Calculated properties

rhombohedral NbLi₇O₆ in R3, no. 146, hydrogen interstitial defect by DD-RSH-CAM (remark: The perfect crystal gains by a distortion that a defect or a carrier set off in another calculation, so it is probably unstable at 0 K, and these numbers are for the undistorted form) => E(+/0) - E_VBM 5.13 eV, E_CBM - E(+/0) 2.14 eV, E(0/-) - E_VBM 6.03 eV, E_CBM - E(0/-) 1.24 eV